Crystal & Symmetry & System & Method & Result \\
\hline
B$_2$NP & P3m1 & - & DFT (PBEsol) & bulk modulus K 224 GPa \\
rhombohedral cesium trichlorogermanate & R3m & start: r²SCAN & G₀W₀@r²SCAN & minimum direct G0W0 band gap (r2SCAN starting point) 3.39 eV; G₀W₀/r²SCAN gap difference E$_g$(direct) − E$_g$(fundamental) 0.00 eV \\
CsSnVO4 & P63mc & - & r²SCAN+rVV10 & net magnetic moment μ 0.00 μ_B/atom \\
N$_2$O$_2$S$_3$ & P2$_1$ & - & r²SCAN+D4 & calculated density 2.14 g/cm3; signed distance to the hull of all other phases (positive above) 318 meV/atom \\
GeNiPdSi & P2$_1$/m & (010) surface plane, 5.2 Å film & DFT (PBE) & vacuum work function 4.51 eV \\
Ba$_2$CrMnO$_6$ & R$\bar{3}$m & transition: Curie & r²SCAN linear response & mean-field Curie temperature from linear-response theory 505 K; θ$_{CW}$ (linear response) -406 K; width of the magnon spectrum calculated by linear response 163 meV; spin-wave stiffness D from linear response 1092 meV Å² \\
CuFe$_2$H$_4$O$_{10}$Sn$_2$ & P2$_1$/c & - & PBE0 & maximum atomic magnetic moment μ$_{max}$ 3.97 μB; saturation magnetic polarisation J$_s$ 0.00 T \\
Ag$_3$CsK$_2$Sb$_2$ & R$\bar{3}$m & - & r²SCAN+rVV10 & net magnetic moment μ 0.00 μ_B/atom \\